Formula & Space group & Method & R(450 nm) [%] & R(550 nm) [%] & R(633 nm) [%] & R(650 nm) [%] \\
\hline
Hg2GeSe & Pmn21 & r2SCAN+rVV10 & 50 & 54 & 49 & 49 \\
CoFe3Mo2 & P63/mmc & r²SCAN & 62 & 61 & 61 & 61 \\
La4BiTeS2 & Imma & r2SCAN+rVV10 & 29 & 26 & 24 & 23 \\
Bi4Pt3Rh & P2/m & r²SCAN & 58 & 65 & 70 & 71 \\
LaPd3Al2 & Cmcm & r²SCAN & 48 & 55 & 62 & 62 \\
PtRh6Ru2 & C2/m & r²SCAN & 78 & 80 & 81 & 81 \\
Pd2Ta4N & Fd-3m & r²SCAN & 49 & 55 & 53 & 53 \\
Ba3Ga4Ge4 & C2/m & r²SCAN & 47 & 47 & 47 & 47 \\
Ca9Sb3N2 & P-3m1 & r2SCAN+rVV10 & 32 & 19 & 22 & 26 \\
Au2YLa3 & Pmc21 & r²SCAN & 56 & 62 & 61 & 62 \\
InAu6Y & C2/m & r²SCAN & 60 & 68 & 72 & 73 \\
Zn3Pd2Ca & P6/mmm & r²SCAN & 47 & 71 & 76 & 76 \\
AlAu3Pd & C2/m & r²SCAN & 55 & 62 & 69 & 71 \\
InAu6 & P4/mmm & r²SCAN & 49 & 73 & 85 & 86 \\
C20H20AsF6O4S12 & P-1 & r2SCAN+rVV10 & 14 & 12 & 9 & 8 \\
SnAgSe2 & R-3m & r²SCAN & 36 & 47 & 49 & 48 \\